DFT results

Compound  Method  Remark  Modulus of elasticity in tension [GPa]  Average coordination number  Average bond length [angstrom]  ΔE_form [eV/atom]  Pressure [GPa]
a-Si81N19 (at.%, mass density 2.413 g cm⁻³)  r2SCAN+rVV10  a learned potential made the glass  135.213  3.787  2.189  -0.106  -1.463